Simulation summary

Formula & Space group & Functional & Result \\
\hline
Y₂Ag₂ZnHgGa₄ & C222 & DFT-LDA & unit-cell volume (20 atoms) 369.4 Å³; volume per atom 18.47 Å³ \\
Mg₂(OH)₃Cl & Pmn2₁ & r2SCAN+rVV10 & unit cell volume (Z = 2) 175.9 Å³ \\
Zn2CdS3 & Cmc21 & SevenNet-0+D3(BJ) (machine-learned potential) & unit cell volume 509.2 Å³; number of formula units Z 4; volume per atom 21.22 Å³ \\
CaLa2FeO6 & R-3 & DFT (PBEsol) & conventional cell volume (hexagonal axes, 30 atoms) 380.4 Å³; volume per atom 12.68 Å³ \\
RhPd₂Pt₅ intermetallic & I4/mmm & DFT (PBE) & unit cell volume 245.1 Å³; number of formula units Z 2 \\
vacancy-ordered double perovskite Cs₂PtCl₆ & Fm3̄m & r2SCAN+rVV10 & conventional cell volume (36 atoms) 1042 Å³ \\
sodium lead mercury chloride (Na₂PbHgCl₆) & R3 & DFT-LDA & volume of the unit cell (hexagonal axes, 30 atoms) 734.8 Å³; volume per atom 24.49 Å³ \\
BiSbTe₃ & P2/m & HSE06+D3 & unit cell volume 313.2 Å³; number of atoms in the cell 10; volume per atom 31.32 Å³ \\